NbB$_2$(0001) on top of La$_2$O$_2$Se(0001) by r²SCAN+rVV10 with HSE06 band edges (remark: this method failed a lab check: a barrier's change between two metals on one substrate) => electron barrier height 0.659 eV, hole barrier height 2.60 eV
monoclinic AgCuHgZnBr$_6$ (C2, #5) by r²SCAN+rVV10 => dn_avg/dP 38.51 10⁻³ per GPa, highest photoelastic stress coefficient 134.9 per TPa, maximum M$_2$ (longitudinal acoustic mode) 94.87 10⁻¹⁵ s³/kg, max. Brillouin FOM (n⁷p²/ρv) 1412.7 10⁻⁹ m² s/kg
TiVW (P3m1) by r2SCAN => bulk modulus K 177 GPa
trigonal CaMg$_5$As$_4$ (P-3m1, #164), (0001) biaxial strain, ε = +1% by PET-MAD-S 1.6 (machine-learned potential) => strain energy E$_s$ 1.831 meV per atom, mean in-plane stress σ$_∥$ (positive = tensile) 1.295 GPa
orthorhombic AgMnPdO$_4$ (Imma, #74) by r²SCAN+U => u$_{rms}$(Pd) along a at 298 K 0.077 angstrom, root mean square displacement (RMSD) of Pd along the crystallographic b axis at 298 K 0.061 angstrom, square root of the c-axis mean-square displacement (MSD) of Pd at 298 K 0.068 angstrom, u$_{rms}$(O) along a at 298 K 0.090 angstrom, root mean square displacement (RMSD) of O along the crystallographic b axis at 298 K 0.081 angstrom, square root of the c-axis mean-square displacement (MSD) of O at 298 K 0.088 angstrom
cubic Mg$_3$MnNi$_2$ (Fd-3m, #227), (110) surface, terminated by half a plane of Ni, with Mg$_2$MnNi$_2$ beneath by r2SCAN => electron work function 3.9 eV
monoclinic SrSn(PO$_4$)$_2$ (C2/c, #15), electrons by HSE06 with spin–orbit coupling => peak thermoelectric power factor per relaxation time at 300 K 3.3 ×10¹⁰ W/(m K² s), peak thermoelectric power factor per relaxation time at 600 K 8.7 ×10¹⁰ W/(m K² s), peak thermoelectric power factor per relaxation time at 900 K 15 ×10¹⁰ W/(m K² s)
tetragonal Cd$_2$Hg$_2$ZnS$_5$ (I-4m2, #119) by r2SCAN => atomic volume 24 A^3/atom
triclinic Y$_3$CuO$_6$ (P-1, #2), Cu-on-Y antisite defect, crystallographic site 2i, (x, y, z) = (0.39, 0.47, 0.73) by r²SCAN with HSE06 band edges (remark: further charges may be stable) => number of unpaired electrons in the 0 charge state 0.00, number of unpaired electrons in the -1 charge state 1
Zn3Mn6O16 (P21) by r²SCAN+U => electron effective mass for density of states calculations 9.6 mₑ, CB effective density of states at 300 K 7.5e+20 per cm³, energy of the next same-spin conduction band above the lowest conduction band 0.00 eV, E$_{CBM}$(opposite spin) − E$_{CBM}$ 2.44 eV, m$_h$ 12 mₑ, hole density-of-states effective mass 6.7 mₑ
tetragonal La$_5$SbTe$_4$ (I4/mmm, #139), (112) surface by r²SCAN+rVV10 => surface formation energy 0.7 J/m^2
AlP(100)/ZnSiAs$_2$(100), fit 3 by r²SCAN+rVV10 => min. cross-interface atomic distance 2.32 angstrom, dipole at the interface 0.39 eV
tetragonal Zr$_5$Ge$_3$O$_{16}$ (I-4, #82), (001) surface by r2SCAN => surface formation energy 1.2 J/m^2
tetragonal Mn$_7$As$_3$ (I4/mmm, #139) by r²SCAN+rVV10 => density 6.99 g/cm3, ΔE vs. competing phases 38 meV per atom, cohesive energy E$_c$ 3.65 eV/atom, N(E$_F$) 0.29 per eV per atom
tetragonal YAgOSe (P4/nmm, #129) by r2SCAN => average electron effective mass 0.28 mₑ
orthorhombic magnesium sesquicarbide (Mg$_2$C$_3$) (Pnnm, #58), (100) surface, 10.5-Å-thick slab by r2SCAN => surface electron affinity χ 3.3 eV
Ba$_4$Au$_3$, (10-11) film, approx. thickness 9 Å, Sr instead of the outermost Ba by HSE06 => electron work function 2.7 eV
orthorhombic K$_3$SnIrCl$_8$ (Pmn2$_1$, #31) by r²SCAN+rVV10 => average electron effective mass 2.40 mₑ
hexagonal Zr$_5$Sn$_3$ (P6$_3$/mcm, #193) by r2SCAN => Zr-projected mean phonon frequency 154 cm^-1, Sn-projected mean phonon frequency 141 cm^-1
monoclinic Ca$_5$Mg$_6$ (C2/m, #12) by r2SCAN => real part of the dielectric function at 633 nm -13, Im(ε) at 633 nm 8.0
rhombohedral cesium hexafluoroarsenate (CsAsF$_6$) (R-3, #148), holes by HSE06 with spin–orbit coupling (remark: The holes are so heavy that they may hop rather than move in bands, which the calculation assumes) => Seebeck coefficient S at T = 600 K and doping concentration 1e+18 cm⁻³ 930 μV/K, Seebeck coefficient S at T = 600 K and doping concentration 1e+19 cm⁻³ 732 μV/K, Seebeck coefficient S at T = 600 K and doping concentration 1e+20 cm⁻³ 534 μV/K, Seebeck coefficient S at T = 600 K and doping concentration 1e+21 cm⁻³ 335 μV/K
tetragonal Ga$_5$P$_3$As$_2$ (I-4m2, #119) by SOGGA => calculated E$_g$^dir 1.204 eV [lab value: GaP0.6As0.4 (alloy, F-43m): smallest direct gap = 2.16 eV (polycrystal, 1e+17 carriers per cm³, 300 K, electroreflectance)]
WNiP (P-62m) by PBEsol with spin–orbit coupling => superconducting gap parameter Δ 1.1 meV, relative spread of the superconducting gap 14 %, London length λ$_L$ 100 nm, coherence length 19 nm, electronic specific heat coefficient γ including electron-phonon enhancement 12 mJ/(K² mol of formula units), N(E$_F$) for both spins 0.98 per eV per atom
t-HfO$_2$(100) (distorted by relaxation)/monolayer InSe by r²SCAN+rVV10 (remark: an idealized interface; this method failed its lab check) => clamped-ion inverse interface capacitance 6.6 m²/F, excess equivalent oxide thickness Δt$_{eq}$ at fixed ionic positions 2.3 angstrom